We ran PBE on Cs₃Pr₂AuTe₄ [P3̄m1] (remark: 4f moments left out) and found that its net magnetic moment μ is 0.0 Bohr magnetons per atom.
We ran VASP (HSE06 on PBE+U geometries) on the carbon defect in Al₁₀Ga₂₆N₃₆ and found that its defect level (VBM = 0) is 1.162 eV, its photoluminescence energy is 2.24 eV and its radiative Cn is 0.386 10⁻¹³ cm³/s.
When vacancy-ordered double perovskite potassium hexachloropalladate(IV) is calculated with r²SCAN+rVV10, the density ρ is 2.97 g/cc, the formation energy ΔEcp relative to the most competing phases is -117 meV/atom and the E_coh per atom is 3.04 eV per atom.
We ran r2SCAN on AgCdVO₄ [Fdd2] and found that its density ρ is 5.83 g/cc, its formation energy ΔEcp relative to the most competing phases is 37 meV/atom and its E_coh per atom is 4.58 eV per atom.
We ran PBEsol on Y3AgIr2 [P-3m1] and found that its heat of formation is -0.7 eV per atom.
When OsAs₂ [Pnnm] (lattice parameters set to FeAs₂ values) is calculated with PBEsol, the calculated minimum direct band gap is 1.069 eV.
We ran HSE06 on ScTeI [Pmmn] and found that its calculated electronic band gap is 1.4 eV.
When B2 nickel beryllide is calculated with PBEsol, the atomic volume is 9 Å³ per atom.
We ran PBEsol on B2 YIn [Pm-3m] and found that its DOS within ~0.2 eV of EF is 0.493 states/eV per atom, its Fermi velocity averaged over the Fermi surface is 4.247 10⁵ m/s, its shear modulus (VRH average) is 23.29 GPa, its Young's modulus (Voigt–Reuss–Hill average) is 62.32 GPa, its elastic stiffness constant C11 is 72.67 GPa and its elastic stiffness constant C12 is 59.60 GPa.
When LuAgTe₂ [P4̄2₁m] is calculated with r²SCAN+rVV10, the density ρ is 7.96 g/cc, the formation energy ΔEcp relative to the most competing phases is 5 meV/atom and the E_coh per atom is 4.19 eV per atom. Measurements on LuAgTe2 (trigonal, CuScS2 type, P3m1) find a density of 8.06 g/cm³ (X-ray).
When LaIrBN [P4/nmm] is calculated with PBE, the density ρ is 10.30 g/cc, the formation energy ΔEcp relative to the most competing phases is -54 meV/atom, the E_coh per atom is 6.87 eV per atom and the Fermi-level density of states is 0.25 per eV per atom.
When Ga4AlN5 [P63mc] is calculated with r2SCAN, the density ρ is 5.58 g/cc, the formation energy ΔEcp relative to the most competing phases is 5 meV/atom and the E_coh per atom is 4.73 eV per atom.
We ran r2SCAN on LuHfNbO₆ [P1̄] and found that its density ρ is 8.60 g/cc and its E_coh per atom is 7.30 eV per atom.
When GaBPSb [P3m1] ((0001) biaxial strain, ε = +3%) is calculated with PET-OMAD-S (machine-learned potential), the atomic volume is 20 Å³ per atom.
When BaSiS3 [P212121] is calculated with r²SCAN+rVV10, the atomic volume is 25 Å³ per atom.
We ran PBEsol+DMFT at 600 K on Li₂FeSbO₆ [R3] (double counting: following, kelvin: 600) and found that its magnetic-ion contribution to the states at the poorer edge of that gap is 17 %.
We ran r2SCAN on PtSiS [Pca2₁] and found that its heat of formation is -0.8 eV per atom.
When Be₂PdS₃ [P4̄m2] is calculated with r2SCAN, the heat of formation is -0.9 eV per atom.
When TlBeF₃ [Cmc2₁] is calculated with HSE06, the calculated direct gap Eg^dir is 5.82 eV.
When Ba₂PbZrO₆ [R32] is calculated with r2SCAN, the static relative permittivity is 32.
We ran PBEsol on BeMnO₂ [P4̄m2] (compare: mixture) and found that its V0 (PBEsol) is 8.90 Å³ per atom, its energy of formation ΔEf (GGA-PBEsol) is -1.994 eV per atom and its largest atomic magnetic moment calculated with the PBEsol functional is 3.26 μB.
When Ac₂BiTe [Fd3̄m] is calculated with r2SCAN, the atomic volume is 39 Å³ per atom.
When (C₄H₅O₂N₃)(NH₃) [P1] is calculated with an optimally tuned hybrid, the calculated electronic band gap is 5.5 eV.
When Lu2TaNbO8 [P2] is calculated with MACE-MPA-0 (machine-learned potential), the atomic volume is 13 Å³ per atom.
We ran SevenNet-0 (machine-learned potential) on the (0001) surface of Au2Cu [P-3m1] (13.2 Å film) and found that its surface energy σ is 0.5 J m⁻².
When PaPt₂Sn₂ [P2₁/m] is calculated with r2SCAN, the maximum atomic magnetic moment μ_max is 0.99 μB, the Js is 0.00 T, the unsigned degree of spin polarisation at EF is 0.0 % and the min(E_non-FM) − EFM is -13 meV per magnetic atom.
We ran r²SCAN+rVV10 on PbI₂ (lead iodide) [Fm3̄m] and found that its density ρ is 6.31 g/cc, its formation energy ΔEcp relative to the most competing phases is 113 meV/atom and its E_coh per atom is 2.62 eV per atom. Measurements on PbI2 (P-3m1) find a density of 6.2 g/cm³ (300 K) and a cohesive energy of 1.97 eV per atom.
When CsAu (cesium auride) [Pm3̄m] ((001) biaxial strain, ε = +1%) is calculated with rSCAN, the strain energy per atom is 0.506 meV/atom and the average in-plane stress (tensile positive) is 0.228 GPa.
We ran r2SCAN on Li3U4O12 [Im-3] and found that its heat of formation is -3.2 eV per atom.
When B₆O (boron suboxide) [R3̄m] ((0001) biaxial strain, ε = -2%) is calculated with HSE06@PBE, the calculated electronic band gap is 2.9 eV.
We ran PBE on CuTaW₂S₆ [P6₃/mcm] and found that its density ρ is 7.67 g/cc, its formation energy ΔEcp relative to the most competing phases is 61 meV/atom and its E_coh per atom is 5.45 eV per atom.
We ran PBE on RbF (rubidium fluoride) [Fm3̄m] (lattice parameters set to CsF values) and found that its shear modulus (VRH average) is 6.74 GPa, its Young's modulus (Voigt–Reuss–Hill average) is 16.04 GPa, its elastic stiffness constant C11 is 12.89 GPa, its elastic stiffness constant C12 is 6.47 GPa and its elastic stiffness constant C44 is 11.02 GPa. Experiment gives unstrained RbF (NaCl structure, Fm-3m) a Young's modulus of 33.35 GPa (polycrystal, 298 K, Voigt-Reuss-Hill average of single-crystal constants, from single-crystal elastic constants). Experiment gives unstrained RbF (NaCl type, Fm-3m) a C11 of 55.2 GPa (single crystal, 298 K) and a C44 of 9.3 GPa (single crystal, 298 K). Experiment gives unstrained RbF (rock salt, Fm-3m) a C12 of 12.5 GPa (single crystal). Experiment gives unstrained RbF (rocksalt, Fm-3m) a shear modulus of 13 GPa.